First-principles data

crystal & symmetry & functional & result \\
\hline
CaBiO2Cl & Cmcm & r2SCAN & volume of the conventional unit cell (Z = 4) 373.1 Å³ \\
LaMoO4 & C2/c & MACE-MPA-0 (machine-learned potential) & volume of the conventional unit cell (Z = 4) 340.7 Å³; volume per atom 14.20 Å³ \\
SiIn & P63mc & PBE & volume of the conventional unit cell (Z = 2) 109.7 Å³ \\
Lu2ScCoC4 & Immm & r2SCAN & volume of the conventional unit cell 190.2 Å³; number of formula units Z 2 \\
RbAgBr2 & P4/nmm & PBEsol & volume of the conventional unit cell 261.3 Å³; number of atoms in the cell 8 \\
Ca4NiO5 & Pmc21 & HSE06 & volume of the conventional unit cell 510.0 Å³; number of atoms in the cell 40; volume per atom 12.75 Å³ \\
Cd3Zn3Te2S2Se2 & Cm & HSE06 & volume of the conventional unit cell 640.6 Å³; number of formula units Z 2; volume per atom 26.69 Å³ \\
Pb3Sn & C2/m & r2SCAN & volume of the conventional unit cell 242.2 Å³; number of formula units Z 2 \\
Be2Mg2Se3Te & R3m & PBEsol & volume of the conventional unit cell (hexagonal axes, 24 atoms) 545.5 Å³ \\
Mg4ZnAl & I422 & HSE06 & volume of the conventional unit cell 248.4 Å³; number of formula units Z 2 \\
SrZrP2O8 & P-3m1 & MS-PBEl & volume of the conventional unit cell 175.9 Å³; number of atoms in the cell 12 \\
ordered Cd0.25Hg0.75S & R3m & PBEsol+D3(BJ) & volume of the conventional unit cell (hexagonal axes) 595.0 Å³; number of atoms in the cell 24; volume per atom 24.79 Å³ \\
CdAs2 & P21/c & PET-MAD-S 1.6 (machine-learned potential) & volume of the conventional unit cell 658.9 Å³; number of formula units Z 8 \\
ordered Na0.8Li0.2I & R-3m & PBEsol & volume of the conventional unit cell (hexagonal axes) 942.3 Å³; number of atoms in the cell 30; volume per atom 31.41 Å³ \\
CsCu2F5 & P21/c & r2SCAN & volume of the conventional unit cell (Z = 4) 492.5 Å³ \\
NaLiZnSe2 & C2/m & HSE06 & volume of the conventional unit cell 449.1 Å³; number of atoms in the cell 20 \\
ZrNb3C4 & Pm-3m & HSE06 & volume of the conventional unit cell 91.53 Å³; number of atoms in the cell 8 \\
LiNi3B2 & P6222 & r2SCAN & volume of the conventional unit cell (Z = 3) 170.6 Å³; volume per atom 9.480 Å³ \\
RbSb & P212121 & PBE & volume of the conventional unit cell (16 atoms) 718.9 Å³ \\
Ta2Nb2AsN3 & Pmm2 & PBEsol & volume of the conventional unit cell (Z = 1) 97.54 Å³ \\
CuNb2Te4 & P-3m1 & r²SCAN+D4 & volume of the conventional unit cell (7 atoms) 169.1 Å³ \\
YbTaRu2 & P4/mmm & r2SCAN & volume of the conventional unit cell (Z = 1) 68.80 Å³ \\
CsI2 & C2/m & r2SCAN & volume of the conventional unit cell 668.8 Å³; number of atoms in the cell 12 \\
Nb3Sb & I-42m & r2SCAN & volume of the conventional unit cell (Z = 8) 616.0 Å³ \\
ScIn2AlN4 & C2/m & PBEsol & volume of the conventional unit cell (16 atoms) 178.5 Å³ \\
YRh3P & I4mm & r2SCAN & volume of the conventional unit cell 163.4 Å³; number of formula units Z 2 \\
Ti2MoCo & P2/m & EAM (force field) & volume of the conventional unit cell (Z = 1) 63.05 Å³; volume per atom 15.76 Å³ \\
Zn8Sc15SbO32 & R-3m & HSE06 & volume of the conventional unit cell (hexagonal axes, 168 atoms) 2026 Å³ \\
BaMg2Sb2 & I4/mmm & r2SCAN & volume of the conventional unit cell 309.8 Å³; number of formula units Z 2 \\
Lu2B2O4SeS & Cm & PBEsol & volume of the conventional unit cell (Z = 2) 353.8 Å³ \\
Hf2ZnCu & P4/mmm & PET-OMAD-S (machine-learned potential) & volume of the conventional unit cell 67.50 Å³; number of formula units Z 1 \\
cubic BaNbO3 & - & LDA & volume of the conventional unit cell 67.95 Å³; number of atoms in the cell 5; volume per atom 13.59 Å³ \\